## tetragonal Y2MgO4 (space group I4/mmm, no. 139)
r²SCAN results
conventional cell volume (Z = 2): 166.6 Å³

## tetragonal Ti2GeSi2Te (space group P4mm, no. 99)
r²SCAN results
volume of the conventional unit cell (6 atoms): 105.2 Å³

## tetragonal ordered Sr0.5Ca0.5ZrO3 (space group P4/mmm, no. 123)
GGA-PBEsol results
volume of the conventional unit cell: 139.3 Å³
number of atoms in the cell: 10
volume per atom: 13.93 Å³

## rhombohedral CrLiO2 (space group R3m, no. 160)
r2SCAN+rVV10 results
unit-cell volume (hexagonal axes): 311.4 Å³
number of atoms in the cell: 36

## orthorhombic ZnCdGe4O10 (space group Amm2, no. 38)
PET-OMat-S (machine-learned potential) results
unit cell volume: 376.7 Å³
number of formula units Z: 2

## GeSi3 (space group C2/m)
r²SCAN results
cell volume V: 1328 Å³
number of formula units Z: 16

## orthorhombic GeTeO4 (space group Cmmm, no. 65)
MACE-MPA-0 (machine-learned potential) results
volume of the unit cell: 147.1 Å³
number of atoms in the cell: 12
volume per atom: 12.26 Å³

## trigonal Be15Pd2Fe (space group P3m1, no. 156)
GGA-PBEsol results
cell volume V (18 atoms): 153.4 Å³
volume per atom: 8.520 Å³

## cubic AgSbF6 (space group Fm-3m, no. 225)
GGA-PBEsol results
unit cell volume (Z = 4): 635.1 Å³

## hexagonal Mn3SeS2 (space group P-62m, no. 189)
r2SCAN+rVV10 results
unit cell volume (12 atoms): 211.9 Å³

## trigonal PbHf6As2 (space group P3, no. 143)
r²SCAN results
unit cell volume (Z = 2): 365.2 Å³
volume per atom: 20.29 Å³

## Li3V2SbO6 (space group C2/m)
GGA-PBE results
unit-cell volume: 251.4 Å³
number of formula units Z: 2

## orthorhombic TiAgCu3Te4 (space group I222, no. 23)
HSE06 results
unit cell volume: 456.4 Å³
number of atoms in the cell: 18

## monoclinic Ti3O7H2 (space group C2/m, no. 12)
revPBE+D3 results
unit cell volume (48 atoms): 554.4 Å³

## double perovskite InNaCs2Br6
HSE06 results
unit cell volume: 1427 Å³
number of atoms in the cell: 40
volume per atom: 35.68 Å³

## SnCSi (space group Pm)
GGA-PBE results
cell volume V (Z = 4): 216.7 Å³
volume per atom: 18.05 Å³

## triclinic CuBa2Te3 (space group P1, no. 1)
r²SCAN results
volume of the unit cell: 886.3 Å³
number of formula units Z: 4
volume per atom: 36.93 Å³

## NaLiBa2Pd2H6 (space group P-3m1)
revPBE results
cell volume: 194.7 Å³
number of formula units Z: 1

## As2Se3 (space group P21/c)
PBE+D3 results
cell volume V: 528.7 Å³
number of atoms in the cell: 20

## monoclinic Pd4NiSe (space group C2/m, no. 12)
GGA-PBEsol results
cell volume V: 171.3 Å³
number of atoms in the cell: 12

## tetragonal In4Pd3Ru (space group P4/mmm, no. 123)
r²SCAN results
unit cell volume: 137.2 Å³
number of atoms in the cell: 8
volume per atom: 17.15 Å³

## AgScPbO4 (space group I-4)
GGA-PBEsol results
remark: doubtful: it relaxed to a cell whose proportions differ from the given one's by over 8%
cell volume V: 253.5 Å³
number of formula units Z: 2
volume per atom: 18.11 Å³

## ZrPdZn11 (space group C2/m)
r²SCAN results
volume of the conventional unit cell: 382.5 Å³
number of formula units Z: 2

## monoclinic AgCuSi2N2O2 (space group Pm, no. 6)
MACE-MPA-0 (machine-learned potential) results
cell volume (8 atoms): 108.5 Å³